Simulation summary

| compound | space group | case | method | result |
|---|---|---|---|---|
| orthorhombic Ti2Al3 | #43 | - | r2SCAN meta-GGA | ρ_calc 3.666 g/cc; mean distance to the closest neighbouring atom 2.671 Å; unit cell dimension a 9.226 Å; lattice parameter b 13.15 Å; c-axis lattice parameter 5.277 Å; Ti-site bond length averaged over the 13 nearest neighbours 2.926 Å |
| rhombohedral KSr2As | #166 | start: r²SCAN | G₀W₀@r2SCAN | τe at 2 eV (G₀W₀) 1.8 fs; electron inelastic mean free path λ at 2 eV in the G0W0 approximation 0.7 nm; hot-hole lifetime at 2 eV (G0W0) 4.8 fs; hole λ_inel (2 eV, G₀W₀) 1.0 nm; electron inelastic mean free path λ at 5 eV in the G0W0 approximation 0.3 nm |